Calculated properties

Li2AuI [Fm-3m] / SevenNet-l3i5 (machine-learned potential) / wavenumber of the lowest-lying optical phonon at the Brillouin zone centre (negative if imaginary): -64.87 cm⁻¹
beta-white P / PET-MAD-S 1.6+D3(BJ) (machine-learned potential) / wavenumber of the lowest-lying optical phonon at the Brillouin zone centre (negative if imaginary): 19.54 cm⁻¹